Computed values

At the DFT (PBE) level, CsCl-type RuTi shows a cell volume V of 29.20 Å³, a number of atoms in the cell of 2 and a volume per atom of 14.60 Å³.

At the MACE-MPA-0 (machine-learned potential) level, Li₇Rh (Fm-3m) shows a volume of the unit cell (32 atoms) of 506.1 Å³.

According to r2SCAN meta-GGA, SrAu3In3 (Pmmn) has a unit cell volume (Z = 2) of 328.7 Å³.

According to MACE-MPA-0 (machine-learned potential), Na5CuAs2 (R-3m) has a unit-cell volume (hexagonal axes) of 546.3 Å³ and a number of atoms in the cell of 24.

According to r2SCAN+D3(BJ), H5P3O10 (P-1) has a unit cell volume of 160.1 Å³ and a number of atoms in the cell of 18.

According to PET-OMat-S (machine-learned potential), ZrTaPd10 (C2/m) has a volume of the conventional unit cell (Z = 2) of 378.5 Å³.

According to PET-OMat-S (machine-learned potential), NiIr₄ (I4/m) has a cell volume (Z = 2) of 138.6 Å³.

According to DFT-LDA, IrV (I4₁/amd) has a unit cell volume (Z = 4) of 105.5 Å³.

At the SevenNet-l3i5+D3(BJ) (machine-learned potential) level, NbTaAlScO₈ (Cm) shows a unit cell volume of 311.2 Å³ and a number of formula units Z of 2.

According to r2SCAN meta-GGA, La2Au2ZnSn (Pmc21) has a unit cell volume (Z = 2) of 296.3 Å³.

According to LAK, AgTlTe₂ (I-4m2) has a volume of the unit cell (Z = 2) of 263.5 Å³.

According to WC, PbFCl-type zirconium oxysulfide has a volume of the conventional unit cell (6 atoms) of 81.31 Å³ and a volume per atom of 13.55 Å³.

At the r2SCAN meta-GGA level, HfO2 (P42/nmc) shows a unit cell volume of 65.63 Å³ and a number of atoms in the cell of 6.

At the r2SCAN meta-GGA level, Al₂B₂P₃Sb (P3m1) shows a unit cell volume of 140.5 Å³, a number of formula units Z of 1 and a volume per atom of 17.56 Å³.

At the r2SCAN+U level, In₂MnF₄ (I4/mmm) shows a unit cell volume (Z = 2) of 241.6 Å³ and a volume per atom of 17.26 Å³.

At the TM level, Sn₃Si₂C₃ (Fmm2) shows a conventional cell volume of 542.8 Å³ and a number of atoms in the cell of 32.